Calculated properties

| Crystal | Symmetry | Functional | Result |
|---|---|---|---|
| TaRhCu<sub>2</sub> | I4/mmm | PBEsol+DMFT | electronic heat capacity coefficient γ 7.292 mJ/(mol K²) |
| NiSn2Te3 | P63/mmc | PET-MAD, harmonic, at constant volume, on a structure that the potential relaxed and DFT didn't | harmonic heat capacity at 298 K by a learned potential 144.6 J/(mol K) |